DFT results

r2SCAN+U+rVV10 run on Cs2MoBr2F4 (I4/mmm, #139) finished: m*_DOS (electrons) = 20 m_e, effective density of states at the conduction band edge at 300 K = 2.2e+21 per cm³, gap to the next-higher conduction band in the same spin channel = 1.04 eV, hole mass = 3.6 m_e, m*_DOS,h = 7.1 m_e, hole effective density of states (Nv) at 300 K = 4.7e+20 per cm³